First-principles data

Compound & Symmetry & System & lab value & Method & Remark & Result \\
\hline
ZrPdSb & No. 62 & - & - & PBEsol+DMFT & - & coefficient of the T-linear term in the electronic heat capacity 3.201 mJ/(mol K²) \\
Co$_{2}$Pt$_{4}$Ni$_{3}$(100) surface & No. 12 & thickness t = 12.2 Å & - & PBEsol+DMFT & - & coefficient of the T-linear term in the electronic heat capacity 196.56 mJ/(mol K²) \\
TaTi$_{3}$Co$_{12}$ & No. 71 & at a pressure of 4.5 GPa & - & PBEsol+DMFT & - & coefficient of the T-linear term in the electronic heat capacity 120.45 mJ/(mol K²) \\
Ce$_{5}$PuP$_{6}$ & No. 12 & - & - & r²SCAN & - & E$_{hull}$ 4 meV/atom; crystal binding energy relative to isolated atoms 5.34 eV atom⁻¹; density of states at the Fermi energy 1.07 per eV per atom; band-structure Sommerfeld coefficient γ$_{band}$ 30.4 mJ/(mol K²); mass per unit volume 6.09 g/cm³; E$_{form}$ (SOC) -1.717 eV atom⁻¹ \\
B11 TiAu & P4/nmm & - & - & PBEsol+DMFT & - & coefficient of the T-linear term in the electronic heat capacity 2.928 mJ/(mol K²) \\
Ba6PdSe5 & C2/m & - & - & r2SCAN+rVV10 & - & phonon entropy S$_{ph}$(50 K) 102 J/(mol K); phonon entropy S$_{ph}$(100 K) 254 J/(mol K); phonon entropy S$_{ph}$(200 K) 444 J/(mol K); phonon entropy S$_{ph}$(298 K) 560 J/(mol K); phonon entropy S$_{ph}$(600 K) 768 J/(mol K); phonon entropy S$_{ph}$(1000 K) 920 J/(mol K) \\
amorphous 42.1Al$_{2}$O$_{3}$–23.1Y$_{2}$O$_{3}$–34.7SiO$_{2}$ (mol%) & - & - & - & r2SCAN+rVV10 & a learned potential made the glass & vibrational entropy at 300 K 1.86 k_B per atom; zero-point energy (ZPE) 86.0 meV/atom \\
Ni$_{7}$Zn$_{3}$ & No. 12 & - & - & r²SCAN & - & E$_{hull}$ 24 meV/atom; crystal binding energy relative to isolated atoms 3.83 eV atom⁻¹; density of states at the Fermi energy 0.60 per eV per atom; band-structure Sommerfeld coefficient γ$_{band}$ 14.2 mJ/(mol K²); mass per unit volume 9.07 g/cm³ \\
MnCu$_{3}$ & No. 139 & - & - & r²SCAN & - & E$_{hull}$ 12 meV/atom; crystal binding energy relative to isolated atoms 3.76 eV atom⁻¹; density of states at the Fermi energy 0.31 per eV per atom; band-structure Sommerfeld coefficient γ$_{band}$ 2.92 mJ/(mol K²); mass per unit volume 8.32 g/cm³ \\
LaCu8Al4 & I4/mmm & - & - & r²SCAN & - & E$_{hull}$ 124 meV/atom; crystal binding energy relative to isolated atoms 4.02 eV atom⁻¹; density of states at the Fermi energy 0.40 per eV per atom; band-structure Sommerfeld coefficient γ$_{band}$ 12.2 mJ/(mol K²); mass per unit volume 6.65 g/cm³ \\
Zr$_{2}$MoIn & No. 123 & - & - & r2SCAN, harmonic, at constant volume & - & molar heat capacity at constant volume at 298 K (harmonic, r²SCAN) 95.2 J/(mol K) \\
HfZr$_{2}$C$_{3}$ & No. 71 & - & - & r2SCAN, quasi-harmonic to first order, at constant pressure, with the electrons' part, if any & - & C$_{P}$ (r²SCAN, T = 300 K) 115.2 J/(mol K) \\
Ag$_{6}$NpCl$_{12}$ & No. 148 & - & - & r2SCAN+U & - & E$_{hull}$ 22 meV/atom; density of states at the Fermi energy 0.26 per eV per atom; band-structure Sommerfeld coefficient γ$_{band}$ 11.8 mJ/(mol K²); mass per unit volume 4.54 g/cm³; DOS(E$_{F}$) (with SOC) 0.26 per eV per atom \\
Hf4Zn2CN & P-3m1 & - & - & r²SCAN & - & E$_{hull}$ 116 meV/atom; crystal binding energy relative to isolated atoms 5.92 eV atom⁻¹; density of states at the Fermi energy 0.44 per eV per atom; band-structure Sommerfeld coefficient γ$_{band}$ 8.32 mJ/(mol K²); mass per unit volume 11.36 g/cm³; E$_{form}$ (SOC) -0.822 eV atom⁻¹ \\
RhPt$_{2}$ & No. 164 & - & - & r²SCAN & - & S_298.15 116.88 J/(mol K) \\
anti-CdI2-type dititanium oxide (Ti2O) & No. 164 & - & - & PBEsol+DMFT & - & coefficient of the T-linear term in the electronic heat capacity 2.997 mJ/(mol K²) \\
HgAsP & No. 2 & - & - & r2SCAN+rVV10 & - & E$_{hull}$ 105 meV/atom; crystal binding energy relative to isolated atoms 2.34 eV atom⁻¹; density of states at the Fermi energy 0.28 per eV per atom; band-structure Sommerfeld coefficient γ$_{band}$ 2.01 mJ/(mol K²); mass per unit volume 7.49 g/cm³; E$_{form}$ (SOC) 0.107 eV atom⁻¹ \\
diyttrium carbide electride (Y2C) & - & - & - & r2SCAN+rVV10 & - & phonon entropy S$_{ph}$(50 K) 6.0 J/(mol K); phonon entropy S$_{ph}$(100 K) 24.0 J/(mol K); phonon entropy S$_{ph}$(200 K) 57.3 J/(mol K); phonon entropy S$_{ph}$(298 K) 82.2 J/(mol K); phonon entropy S$_{ph}$(600 K) 131.1 J/(mol K); phonon entropy S$_{ph}$(1000 K) 168.3 J/(mol K) \\
Ag3Sn with In on 3 of 6 Sn sites & - & - & - & r²SCAN & - & volume change on formation from the elements -5.69 %; energy of formation ΔE$_{f}$ -0.0346 eV/atom; reaction energy for formation from competing phases -0.0052 eV/atom \\
IrGe13Si17P & Pm & - & - & r²SCAN & - & E$_{hull}$ 78 meV/atom; crystal binding energy relative to isolated atoms 4.38 eV atom⁻¹; density of states at the Fermi energy 0.08 per eV per atom; band-structure Sommerfeld coefficient γ$_{band}$ 6.1 mJ/(mol K²); mass per unit volume 4.08 g/cm³; E$_{form}$ (SOC) 0.004 eV atom⁻¹ \\
Nb$_{4}$GaC$_{2}$P & No. 187 & - & - & PBEsol+DMFT & - & coefficient of the T-linear term in the electronic heat capacity 7.752 mJ/(mol K²) \\
V2N & Pbcn & - & V2N (P-31m): density = 5.99 g/cm³ (specific gravity) & r²SCAN & - & E$_{hull}$ 0.0 meV/atom; crystal binding energy relative to isolated atoms 5.80 eV atom⁻¹; density of states at the Fermi energy 0.61 per eV per atom; band-structure Sommerfeld coefficient γ$_{band}$ 4.32 mJ/(mol K²); mass per unit volume 6.22 g/cm³ \\
AuTiS$_{2}$ & No. 166 & - & - & r²SCAN & - & E$_{hull}$ 61 meV/atom; crystal binding energy relative to isolated atoms 4.57 eV atom⁻¹; density of states at the Fermi energy 0.40 per eV per atom; band-structure Sommerfeld coefficient γ$_{band}$ 3.80 mJ/(mol K²); mass per unit volume 6.80 g/cm³; E$_{form}$ (SOC) -1.052 eV atom⁻¹ \\
NiZn$_{4}$ & No. 87 & - & - & r²SCAN & - & E$_{hull}$ 49 meV/atom; crystal binding energy relative to isolated atoms 2.25 eV atom⁻¹; density of states at the Fermi energy 0.23 per eV per atom; band-structure Sommerfeld coefficient γ$_{band}$ 2.65 mJ/(mol K²); mass per unit volume 8.28 g/cm³ \\